| Formula | Symmetry | Case | Method | Remark | Result |
|---|---|---|---|---|---|
| cubic magnesium oxide MgO | Fm-3m | Al–B defect pair (Al_{Mg}–B_{Mg}) | r2SCAN | Al_Mg–B_Mg can rearrange into a lower defect | metastable transition level above valence band (+1/0) 5.17 eV |
| orthorhombic Y2Zn intermetallic | Pnma | compare: mixture | LDA against the same mixture relaxed again | - | energy in LDA above the mixture of its competing phases -19 meV per atom |
| Rh(111) on La2SiO5(100) (X1 oxyorthosilicate structure) | - | - | r2SCAN+rVV10 with HSE06 band edges | - | electron barrier 3.11 eV |
| orthorhombic Ag2GeTeS2 | Imm2 | - | r2SCAN+rVV10 | - | field gradient Vzz (Ag) 6.17 ×10²¹ V/m²; field gradient's asymmetry (Ag) 0.47; field gradient Vzz (Ge) -6.96 ×10²¹ V/m²; field gradient's asymmetry (Ge) 0.64; quadrupole coupling size (Ge) 33.0 MHz; highest NQR line (Ge) 5.31 MHz |
| Zr7O11N2 | P1 | - | r2SCAN shifted to the HSE06 gap | - | refractive index at 589 nm (at 48° from b) 2.32; refractive index at 589 nm (at 25° from c) 2.32; refractive index at 589 nm (at 31° from a) 2.34 |
| MgSc2Au4In intermetallic | - | (11-20) surface slab, ~12 Å thick ({110} of the parent cubic lattice), outermost In replaced by Ga | PBEsol | - | density of states within about 0.2 eV of the Fermi level 0.529 states/eV per atom |
| tetragonal TaRu2Pt intermetallic | P4/mmm | - | r2SCAN | - | bulk modulus 303 GPa |
| cubic ZrTa2 intermetallic | Fd-3m | - | r2SCAN | - | density of states within about 0.2 eV of the Fermi level 2.139 states/eV per atom; Drude plasma energy (mean over directions) 4.125 eV; resistivity times mean free path, ρλ (mean over directions) 7.182 10⁻¹⁶ Ω m² |
| orthorhombic CdAsP | I212121 | p-type carriers | HSE06 with spin–orbit coupling | - | Seebeck coefficient at 900 K (doping 1e+18 per cm³) 650 μV/K; Seebeck coefficient at 900 K (doping 1e+19 per cm³) 459 μV/K; Seebeck coefficient at 900 K (doping 1e+20 per cm³) 265 μV/K; Seebeck coefficient at 900 K (doping 1e+21 per cm³) 97 μV/K |
| tetragonal TiV2Al2 intermetallic | P4/mbm | - | r2SCAN | - | field gradient Vzz (Ti) 0.67 ×10²¹ V/m²; field gradient's asymmetry (Ti) 0.00; quadrupole coupling size (Ti) 3.98 MHz; highest NQR line (Ti) 0.852 MHz; field gradient Vzz (V) -3.98 ×10²¹ V/m²; field gradient's asymmetry (V) 0.12 |
| SrCaGaGeN | P21/m | holes | HSE06 with spin–orbit coupling | - | Seebeck coefficient at 300 K (doping 1e+18 per cm³) 404 μV/K; Seebeck coefficient at 300 K (doping 1e+19 per cm³) 215 μV/K; Seebeck coefficient at 300 K (doping 1e+20 per cm³) 77 μV/K |
| KAgTe | P63/mmc | - | r2SCAN+rVV10 shifted to the HSE06 gap | - | theoretical onset above band gap 0.02 eV; onset of direct absorption at 10 per μm 2.13 eV; direct absorption at 589 nm 8.8 per μm; efficiency of an ideal solar cell 0.5 μm thick by direct absorption 31.9 % |
| tetragonal Sc2IrAu intermetallic | P4/mmm | - | r2SCAN | - | states at Fermi level with spin-orbit coupling 0.49 per eV per atom |
| orthorhombic strontium calcium zinc phosphide SrCaZnP2 | Cmc21 | electrons as charge carriers | HSE06 with spin–orbit coupling | - | highest power factor over relaxation time (300 K) 7.3 ×10¹⁰ W/(m K² s); highest power factor over relaxation time (600 K) 14 ×10¹⁰ W/(m K² s); highest power factor over relaxation time (900 K) 20 ×10¹⁰ W/(m K² s) |
| HfZr2C2 | Immm | - | r2SCAN | - | interband ε2 (3 eV) 10; interband ε2 (5 eV) 8.7 |
| tetragonal titanium niobium boride TiNb2B2 | P4/mbm | - | r2SCAN | - | states at the Fermi level per eV per atom of its element (Ti 3d) 1.16; states at the Fermi level per eV per atom of its element (Nb 4d) 0.77; states at the Fermi level per eV per atom of its element (B 2p) 0.12 |
| Sr2MnRhO6 | I4/m | - | r2SCAN+U | - | magnetic moment 0.4 μB per atom |
| hexagonal Sc2Al intermetallic | P63/mmc | - | LDA | - | volume 20 Å³ per atom |
| Mg2V4O9 | C2/c | (10-1) surface, ending in 2 O over O | r2SCAN | - | work function 3.8 eV |
| rhombohedral magnesium indium nitride MgIn2N2 | R-3m | - | r2SCAN+rVV10 | - | formation energy -0.4 eV per atom |
| orthorhombic Y2ScPtAu2In3 | Amm2 | - | r2SCAN | - | elastic constant (C11) 108 GPa; elastic constant (C12) 88.4 GPa; elastic constant (C13) 89.3 GPa; elastic constant (C22) 164 GPa; elastic constant (C23) 66.5 GPa; elastic constant (C33) 171 GPa |
| tetragonal zinc indium aluminum sulfide ZnInAlS4 | I-4 | at 300 kelvin | r2SCAN | - | cubic forces at classical thermal displacements percent of harmonic 18; four phonon percent of heat carrying phonons scattering 9; tunnelling percent of conductivity 1 |
| CaPd2P2 | P4/mmm | - | r2SCAN | - | width of hyperbolic range 0.00 eV; mean interband ε2 from 800 to 2500 nm 26 |
| LaSc | P4/mmm | - | r2SCAN | - | states at the Fermi level per eV per atom of its element (La 5d) 0.83; states at the Fermi level per eV per atom of its element (La 4f) 0.11; states at the Fermi level per eV per atom of its element (Sc 3d) 1.03 |